{"compound": "cubic TcSi", "space_group": "P2₁3", "system": "Al(Si), substituted fraction x = 1/16", "method": "PBEsol", "density of electronic states g(E) within roughly 0.4 eV on either side of the Fermi level [states/eV per atom]": 0.689}
{"compound": "monoclinic ZrVS₄", "space_group": "P2/m", "method": "rVV10", "density of electronic states g(E) within roughly 0.4 eV on either side of the Fermi level [states/eV per atom]": 0.529, "spin polarisation of the electronic states near the Fermi level [%]": 78.45, "maximum zone-centre vibrational frequency of the computational cell [cm⁻¹]": 334.1, "maximum local spin moment [μB]": 1.028}
{"compound": "tetragonal Ba₂FeBiO₆", "space_group": "I4/mmm", "system": "Hᵢ⁰, simulation box of 30 atoms", "method": "r²SCAN", "remark": "not the ground state", "density of electronic states g(E) within roughly 0.4 eV on either side of the Fermi level [states/eV per atom]": 0.134, "spin polarisation of the electronic states near the Fermi level [%]": 48.35, "total magnetization of the cell [μB]": 10.21, "maximum local spin moment [μB]": 3.231}
{"compound": "trigonal Hf₆C", "space_group": "P3̄1m", "system": "V(Hf)⁰, simulation box of 28 atoms", "method": "PBEsol", "density of electronic states g(E) within roughly 0.4 eV on either side of the Fermi level [states/eV per atom]": 0.893}